DFT results

* GaAl5N3As3 (P3m1): r²SCAN unit cell volume (Z = 1) 192.7 Å³
* potassium praseodymium erbium selenide K3PrEr2Se6 (C2/m): r2SCAN+rVV10 unit-cell volume 694.1 Å³, number of formula units Z 2